When K7NbAs4 (space group Pmn21, #31) is calculated with r2SCAN+rVV10, the energy above the hull (EAH) is 0.0 meV per atom, the cohesion energy is 2.76 eV per atom and the theoretical density is 2.91 g/cm^3.
We ran r2SCAN+rVV10 on ScInS3 (space group Cmc21, #36) and found that its energy above the hull (EAH) is 52 meV per atom, its cohesion energy is 4.66 eV per atom and its theoretical density is 3.65 g/cm^3.